DFT results

Compound, Space group, Method, Unit-cell volume [Å³], Number of formula units Z, Volume per atom [Å³]
chalcopyrite ZnSiAs2, I-42d, r2SCAN meta-GGA, 343.5, 4, 21.47